Q: What does MACE-MPA-0 (machine-learned potential) give for BaSrHfNbO<sub>6</sub> [F-43m]?
A: The atomic volume is 14.3 Å³/atom.

Task: estimate the HSE06 result for the (010) surface of SrGa2S4 [Fddd] (ending in S over 2 Sr, from the bulk band edges).
Answer: surface ionization potential (IP) 5.72 eV

Q: What does r2SCAN with HSE06 band edges give for Al on Si's site in Ca4Si2O7F2 [P21/c] (site 4e at 0.23 0.19 0.63)?
A: The acceptor ionization energy (0/1-) is 1.34 eV and the transition level ε(0/1-) measured down from the CBM is 5.11 eV.

Q: What does r2SCAN+rVV10 give for an Y<sub>2</sub>Ge<sub>5</sub>(100) slab [Pmmn] (film thickness 9.7 Å) (remark: doubtful: it includes the strain energy of another functional's geometry)?
A: The γ<sub>surf</sub> is 1.21 J/m².